Calculated properties

When tetragonal CuZnHgBTe4 in I-4 is calculated with HSE06 hybrid DFT, the cell volume (16 atoms) is 421.6 Å³. When cubic SnWO4 in P2_13 is calculated with r2SCANh, the cell volume (24 atoms) is 399.4 Å³. When orthorhombic CeNi4Si in Cmmm is calculated with r2SCAN meta-GGA, the cell volume is 162.2 Å³ and the number of atoms in the cell is 12. When 2H-WTe2 in P63/mmc is calculated with optB88-vdW, the cell volume (6 atoms) is 163.7 Å³. When tetragonal ZrNi8 in I4/mmm is calculated with EAM (force field), the cell volume is 208.8 Å³, the number of formula units Z is 2 and the volume per atom is 11.60 Å³. We ran r2SCAN meta-GGA on tetragonal Ca2Pt4SnSb3 in P-4m2 and found that its cell volume is 224.9 Å³, its number of atoms in the cell is 10 and its volume per atom is 22.49 Å³. When PtPdFe2 in Pmmm is calculated with DFT (PBE), the cell volume is 55.69 Å³ and the number of formula units Z is 1. We ran SevenNet-0 (machine-learned potential) on orthorhombic NbNiSi in Imm2 and found that its cell volume (Z = 4) is 165.0 Å³. When CdO in Fm-3m is calculated with PBE+D3, the cell volume (Z = 4) is 108.4 Å³. When α-CsPbCl3 is calculated with DFT (PBEsol), the cell volume is 177.4 Å³ and the number of formula units Z is 1. We ran DFT (PBEsol) on SrNiOTe in Cmcm and found that its cell volume is 330.0 Å³ and its number of formula units Z is 4. We ran PBE+SOC on trigonal AlBNP in P3m1 and found that its cell volume (Z = 1) is 46.49 Å³ and its volume per atom is 11.62 Å³. We ran MACE-MPA-0 (machine-learned potential) on cubic Mo4NiGaS8 in F-43m and found that its cell volume is 968.0 Å³ and its number of atoms in the cell is 56. We ran rVV10 on trigonal GaB5N5P in P3m1 and found that its cell volume is 123.8 Å³ and its number of atoms in the cell is 12. When triclinic Ca5Cu2Ir2O12 in P1 is calculated with r2SCAN+U, the cell volume (Z = 1) is 268.6 Å³. We ran DFT (PBEsol) on tetragonal Ti2MoWCo6Pt6 in I-42m and found that its cell volume is 426.0 Å³ and its number of formula units Z is 2. We ran r2SCAN+rVV10 on monoclinic Cd2In4Sn2AsP7 in Cm and found that its cell volume is 820.5 Å³, its number of formula units Z is 2 and its volume per atom is 25.64 Å³. We ran HSE06 hybrid DFT on cubic K3OCl in Pm-3m and found that its cell volume is 138.0 Å³, its number of formula units Z is 1 and its volume per atom is 27.60 Å³. We ran r2SCAN meta-GGA on YCF in C2/m and found that its cell volume is 169.6 Å³ and its number of atoms in the cell is 12. We ran r2SCAN meta-GGA on cubic LiPdAl2 in Fm-3m and found that its cell volume (16 atoms) is 223.9 Å³ and its volume per atom is 14.00 Å³. When hexagonal Sc5Tl4 in P6_3/mcm is calculated with r2SCAN meta-GGA, the cell volume is 420.1 Å³, the number of atoms in the cell is 18 and the volume per atom is 23.34 Å³. When tetragonal RuCu3Al4 in P4/mmm is calculated with MACE-MPA-0 (machine-learned potential), the cell volume is 106.3 Å³ and the number of atoms in the cell is 8. We ran DFT-LDA on monoclinic AsSeCl in P2_1/m and found that its cell volume is 137.3 Å³ and its number of formula units Z is 2. When tetragonal LiCuBi2O2S2 in P-4m2 is calculated with MACE-MPA-0+D3(BJ) (machine-learned potential), the cell volume is 126.3 Å³ and the number of formula units Z is 1.